- trigonal TiCrAs2 in P-3m1: DFT (r2SCAN) convex hull distance ΔE_hull 0.0 meV/atom, cohesive energy 4.21 eV per atom, density of states at the Fermi energy 0.36 per eV per atom, bare Sommerfeld coefficient 3.40 mJ/(mol K²), theoretical density 6.08 g/cc